Simulation summary

[DFT-r2SCAN] zinc-blende CdTe (space group F-43m), As on Te's site next to Cl on Te's site: Eb (As(Te)′ + Cl(Te)^• ⇌ (As(Te)–Cl(Te))^×, positive means attraction) = 0.35 eV
[r2SCAN with HSE06 band edges] Lu gate on ZrO2 (remark: a learned potential made the glass; doubtful): EF − Ev at the interface = 4.28 eV